C2/m Ni3Sn4(100) grown on P63mc BeO(10-10); r2SCAN+rVV10 (remark: this method failed a lab check: work of separation); interface separation energy 0.66 J m⁻²
D8m W5Si3; DFT (r2SCAN); net magnetization 0.00 μB per atom
tetragonal Ca2Pd3Ga4Si in P-4m2; DFT (r2SCAN); ħω_p (intraband, unscreened) 5.11 eV; minimum unscreened plasma energy over polarizations 2.98 eV; lowest plasmon energy ħω_pl 13.31 eV; −Re(ε)/Im(ε) at a wavelength of 633 nm 0.77; solar absorptance at zero transmittance 32 %; luminous transmittance T_lum for a 10 nm thin film 36 %
dehydrated dioptase (CuSiO3); r2SCAN+U+rVV10; modulus of elasticity in shear 34 GPa; elastic modulus (E) 91 GPa